Calculated properties

crystal & space group & system & functional & result \\
\hline
B1 In2 La1 Ru2 & No. 123 & 99Ru Mössbauer spectrum & r²SCAN & chemical isomer shift of Ru relative to ruthenium metal -0.46 mm/s; e²qQ for Ru -0.52 mm/s; zz component of the Ru electric-field-gradient tensor in its principal axis system -6.74 ×10²¹ V/m²; EFG asymmetry parameter η at the Ru site 0.38 \\
Ru1 Sc1 Zr1 & No. 63 & 99Ru Mössbauer spectrum & r²SCAN & chemical isomer shift of Ru relative to ruthenium metal -0.04 mm/s; e²qQ for Ru -0.63 mm/s; zz component of the Ru electric-field-gradient tensor in its principal axis system -8.19 ×10²¹ V/m²; EFG asymmetry parameter η at the Ru site 0.83 \\
Ca2ScRuO6 & P21/c & 99Ru Mössbauer spectrum & r²SCAN & chemical isomer shift of Ru relative to ruthenium metal 0.08 mm/s; e²qQ for Ru -0.07 mm/s; zz component of the Ru electric-field-gradient tensor in its principal axis system -0.94 ×10²¹ V/m²; EFG asymmetry parameter η at the Ru site 0.63 \\
La5RuAg & C2/c & 99Ru Mössbauer spectrum & r²SCAN & chemical isomer shift of Ru relative to ruthenium metal 0.19 mm/s; e²qQ for Ru -1.10 mm/s; zz component of the Ru electric-field-gradient tensor in its principal axis system -14.2 ×10²¹ V/m²; EFG asymmetry parameter η at the Ru site 0.79 \\
Y5Ru2Te2 & Cmce & 99Ru Mössbauer spectrum & r²SCAN+rVV10 & chemical isomer shift of Ru relative to ruthenium metal 0.18 mm/s; e²qQ for Ru 0.22 mm/s; zz component of the Ru electric-field-gradient tensor in its principal axis system 2.84 ×10²¹ V/m²; EFG asymmetry parameter η at the Ru site 0.22 \\
Al1 Rh1 Ru1 Y2 & No. 44 & 99Ru Mössbauer spectrum & r²SCAN & chemical isomer shift of Ru relative to ruthenium metal 0.00 mm/s; e²qQ for Ru -1.13 mm/s; zz component of the Ru electric-field-gradient tensor in its principal axis system -14.6 ×10²¹ V/m²; EFG asymmetry parameter η at the Ru site 0.39 \\
Y2MnRu3 & P63/mmc & 99Ru Mössbauer spectrum & r²SCAN & chemical isomer shift of Ru relative to ruthenium metal 0.12 mm/s; e²qQ for Ru 0.20 mm/s; zz component of the Ru electric-field-gradient tensor in its principal axis system 2.62 ×10²¹ V/m²; EFG asymmetry parameter η at the Ru site 0.97 \\
terbium ruthenate pyrochlore & - & 99Ru Mössbauer spectrum & r²SCAN & chemical isomer shift of Ru relative to ruthenium metal -0.26 mm/s; e²qQ for Ru -1.23 mm/s; zz component of the Ru electric-field-gradient tensor in its principal axis system -15.9 ×10²¹ V/m²; EFG asymmetry parameter η at the Ru site 0.04 \\
Mg1 O8 Ru2 Sr1 & No. 164 & 99Ru Mössbauer spectrum & r²SCAN & chemical isomer shift of Ru relative to ruthenium metal 0.46 mm/s; e²qQ for Ru 0.32 mm/s; zz component of the Ru electric-field-gradient tensor in its principal axis system 4.18 ×10²¹ V/m²; EFG asymmetry parameter η at the Ru site 0.02 \\
Cr1 Cu1 O6 Ru1 & No. 9 & 99Ru Mössbauer spectrum & r²SCAN & chemical isomer shift of Ru relative to ruthenium metal 0.17 mm/s; e²qQ for Ru -0.20 mm/s; zz component of the Ru electric-field-gradient tensor in its principal axis system -2.61 ×10²¹ V/m²; EFG asymmetry parameter η at the Ru site 0.81 \\
Mg1 Mo1 Ru2 & No. 225 & 99Ru Mössbauer spectrum & r²SCAN & chemical isomer shift of Ru relative to ruthenium metal -0.13 mm/s; e²qQ for Ru 0.00 mm/s \\
Au1 Nb2 Ru1 & No. 123 & 99Ru Mössbauer spectrum & r²SCAN & chemical isomer shift of Ru relative to ruthenium metal -0.14 mm/s; e²qQ for Ru -0.11 mm/s; zz component of the Ru electric-field-gradient tensor in its principal axis system -1.36 ×10²¹ V/m²; EFG asymmetry parameter η at the Ru site 0.00 \\